Calculated properties

| compound | symmetry | case | functional | γ [mJ/(mol K²)] |
|---|---|---|---|---|
| Ti2HfSe6 | C2/m | (001) biaxial strain, ε = -2.4% | PBEsol+DMFT | 1.125 |
| ZrCo4P2 | P42/mnm | (001) surface, 7.0 Å film | PBEsol+DMFT | 30.751 |
| GaFeCr2N | P4/mmm | - | PBEsol+DMFT | 81.10 |
| RhFeSe2 | P-4m2 | two-dimensional crystal, thickness 1 layer | PBEsol+DMFT | 5.288 |